We ran PET-OMAD-S (machine-learned potential) on ScAlRh₂ in P4/mmm (remark: doubtful: the cell and its end members may not have kept one structure) and found that its ScRh₃–ScAl₃ mixing energy (Pm-3m endmembers as reference) is -511.1 meV atom⁻¹.